{"formula": "half-Heusler ThPtSn", "xc": "r²SCAN", "static dielectric constant": 24.4}
{"formula": "Al4P2AsSb", "sg": "Pmm2", "case": "+1.5% uniaxial strain along [100], other dimensions held", "xc": "GGA-PBE", "remark": "doubtful", "static dielectric constant": 11.8}